Computed values

At the DFT-r2SCAN level, Mg4PtCu (space group I422) shows a first-step mass loss due to Mg release of 3.4 %.